Computed values

With DFT-HSE06, we obtain for the sodium palladium gallium selenide NaPd2GaSe4 in No. 59 a conventional cell volume of 357.4 Å³ and a number of atoms in the cell of 16.

Calculations on Ba2Ir2SO3 in No. 6 with vdW-DF-cx yield a volume of the conventional unit cell (8 atoms) of 150.0 Å³.